Crystal, Symmetry, Functional, Result
LaCu2Sb2O4Se2, I4/mmm, r2SCAN+rVV10, field gradient Vzz (La) -18.8 ×10²¹ V/m²; field gradient's asymmetry (La) 0.00; quadrupole coupling size (La) 93.8 MHz; highest NQR line (La) 20.1 MHz; field gradient Vzz (Cu) 2.02 ×10²¹ V/m²; field gradient's asymmetry (Cu) 0.00
TlTiVO6, "P4_2nm, no. 102", DFT (r2SCAN), theoretical least direct gap 0.90 eV; theoretical band gap with spin-orbit coupling 0.91 eV